First-principles data

## Rh/GaP(110)
DFT (r2SCAN) results
interfacial energy: -0.72 J/m2